| compound | space group | method | splitting of the top two valence bands [eV] |
|---|---|---|---|
| Na3Tm2BiTe6 | C2/m | r²SCAN+rVV10 | 0.00 |
| Ba₂ICl₃ | P4̄m2, No. 115 | r²SCAN+rVV10 | 0.00 |
| CdS | Pmmn, No. 59 | r²SCAN+rVV10 | 0.00 |
| Li3GaF6 | Pna21 | r2SCAN | 0.00 |
| Ba₂LaGaTe₅ | Cmc2₁, No. 36 | r²SCAN+rVV10 | 0.00 |
| Li₂Sr₄Si₄ON₈ | P4/mnc, No. 128 | r2SCAN | 0.00 |
| BaIn₂F₈ | C2/m, No. 12 | r2SCAN | 0.30 |
| BaGaAlSe₄ | P4/nbm, No. 125 | r²SCAN+rVV10 | 0.00 |
| Tl₂AcBiS₄ | P2/m, No. 10 | r²SCAN+rVV10 | 0.98 |
| Pd₂SeBr₂ | I4₁/amd, No. 141 | r²SCAN+rVV10 | 0.00 |
| Ba₂MgS₂Br₂ | I4/mmm, No. 139 | r²SCAN+rVV10 | 0.36 |
| Rb₂HoYSe₄ | P2/m, No. 10 | r²SCAN+rVV10 | 0.00 |
| HoWO₄Br | P1̄, No. 2 | r2SCAN | 0.53 |
| LiCd2(SeO3)2(OH) | P21/c | r2SCAN | 0.00 |
| CdIn₂Se₄ | I4̄2m, No. 121 | r²SCAN+rVV10 | 0.00 |
| Cs₂ZnTe₂ | Ibam, No. 72 | r²SCAN+rVV10 | 0.01 |
| KSbF6 | Ia-3 | r2SCAN | 0.00 |
| RbZnInAs₂ | C2/m, No. 12 | r²SCAN+rVV10 | 0.14 |
| Ba₂GeTe₂Se₂ | P2₁/m, No. 11 | r²SCAN+rVV10 | 0.35 |
| BaZnO₂ | Pna2₁, No. 33 | r2SCAN | 0.00 |
| Na₄MoO₂N₂ | P1̄, No. 2 | r2SCAN | 0.00 |
| La2GeNbN5 | Cmc21 | r2SCAN | 0.00 |
| Cs3Ca2PbF9 | P-3m1 | r2SCAN | 1.63 |
| C₁₆H₃₂N₂O₉ | C2, No. 5 | r²SCAN+rVV10 | 0.11 |